DFT results

Calculations on CuCdGaS3 (copper cadmium gallium sulfide) (Cm, #8) (+3% equibiaxial strain in (001)) with r2SCAN meta-GGA yield a longest Ga–neighbour distance in the first coordination sphere of 2.391 Å and an out-of-plane strain ε_⊥ for the (001) orientation of -3.322 %.